Compound; Space group; Case; Theory; Result
LaYTl2TeS3; Pm; -; GGA-PBEsol; total (electronic + ionic) dielectric constant 21.2
Zn2InPS2; Imm2; -; HSE; "computed min. direct gap 2.27 eV; computed E_g (with SOC) 2.27 eV"
AgRhSe2; R-3m; -; SCAN; atomic volume 19.2 Å3/atom
Ba8RhPd2Ag; P2/m; -; r²SCAN; "EFG V_zz (Rh) -0.66 ×10²¹ V/m²; rhodium electric field gradient (EFG) asymmetry parameter 0.11; EFG V_zz (Pd) -2.09 ×10²¹ V/m²; palladium electric field gradient (EFG) asymmetry parameter 0.94; Pd quadrupolar coupling magnitude 33.3 MHz; highest-frequency Pd NQR line 8.90 MHz"
W2Cr3B4; P2_1/c; -; r²SCAN; "highest spin moment in any atom-centred sphere 0.70 Bohr magnetons; energy by which the best altermagnetic configuration is favored over the best non-altermagnetic one -1.8 meV per magnetic atom"
Pd5GeBi; P4/mmm; -; r²SCAN; "elastic shear modulus 39.0 GPa; Young's modulus 107 GPa; Poisson's ratio ν 0.38; ρ 11.5 g cm⁻³; K 146 GPa; A^U 0.50"
beta-BaZn2As2; -; holes; HSE06+SOC; "maximum power factor per unit relaxation time (PF/τ) for Seebeck magnitudes ≥ 100 μV/K at 300 K 2.8 ×10¹⁰ W/(m K² s); maximum power factor per unit relaxation time (PF/τ) for Seebeck magnitudes ≥ 100 μV/K at 600 K 9.2 ×10¹⁰ W/(m K² s)"
PtSnF6; C2/m; -; r²SCAN+rVV10; "⟨V_Bader⟩(Pt) 21.1 Å³; ⟨V_Bader⟩(Sn) 9.5 Å³; ⟨V_Bader⟩(F) 13.8 Å³"